| Formula | Space group | Method | Remark | Result |
|---|---|---|---|---|
| ordered Cd0.5Mg0.5S0.75Te0.25 | R3m, No. 160 | DFT-HSE06 | - | calculated band gap Eg 1.15 eV |
| PtTiO4 | I41md | r2SCAN + spin-orbit coupling | The undoped crystal's own electrons and holes change the coefficient by 10 μV/K or more up to 10¹⁹ per cm³ at 900 K, and the second set's often at heavier doping and lower temperature too. Those values hang on the gap, and on giving electrons and holes the same relaxation time. r2SCAN usually makes a gap too narrow. HSE06 gives these bands a gap of 2.34 eV | intrinsic σ/τ along the a axis at 600 K 0.00038 ×10¹⁸ per Ω m s; intrinsic σ/τ along the a axis at 900 K 0.018 ×10¹⁸ per Ω m s; undoped electrical conductivity over relaxation time along the c axis at 600 K 0.00047 ×10¹⁸ per Ω m s; undoped electrical conductivity over relaxation time along the c axis at 900 K 0.023 ×10¹⁸ per Ω m s |
| Ta2Ru3 | I4/mmm | DFT-r2SCAN | - | 11 component of the elastic stiffness tensor in Voigt notation 376 GPa; 12 component of the elastic stiffness tensor in Voigt notation 259 GPa; 13 component of the elastic stiffness tensor in Voigt notation 166 GPa; 33 component of the elastic stiffness tensor in Voigt notation 363 GPa; 44 component of the elastic stiffness tensor in Voigt notation 84.7 GPa; 66 component of the elastic stiffness tensor in Voigt notation 127 GPa |
| KFeSeS | C2, No. 5 | DFT-r2SCAN | - | magnetic Curie temperature 343 K; mean-field estimate of the ordering temperature 1910 K; paramagnetic Curie temperature θp -2200 K; energy width of the spin-wave spectrum 232 meV |
| Sc3InO2(012) surface | Pmmn, No. 59 | r2SCAN+rVV10 | - | surface energy σ 1.37 J m⁻² |
| Ba2Ca2SbBiSe | I4mm, No. 107 | DFT-PBEsol | - | atomic volume 36.4 Å3/atom |
| Ru4Rh5 | I4/mmm, No. 139 | DFT-r2SCAN | - | shear modulus 188 GPa; modulus of elasticity in tension 468 GPa |
| TiNbCo2Cu | Pmc2_1, No. 26 | DFT-PBEsol | - | ΔHf -0.16 eV per atom |
| Lu3TaO7 | C222_1, No. 20 | DFT-r2SCAN | - | dE_g/dP -3.7 meV/GPa; calculated volumetric deformation potential of the energy gap 0.57 eV; hydrostatic bulk modulus 156 GPa |
| SrMg2Pd | Cmcm, No. 63 | DFT-r2SCAN | - | plasma energy ħω_p along a 4.5 eV; ωp (E ∥ b) 3.5 eV; plasma energy along the c axis 5.4 eV |
| MgCu5Ge2 | P4/mmm, No. 123 | DFT-r2SCAN | - | product of resistivity and electron mean free path along the least favourable axis 14.7 ×10⁻¹⁶ Ω m² |
| Mg2PdAu5 | Pbam, No. 55 | DFT-r2SCAN | - | L* (CIELAB colour) 81; colour parameter a* 7; CIELAB b* (+ yellow, − blue) 5; CIELAB chroma C* 8 |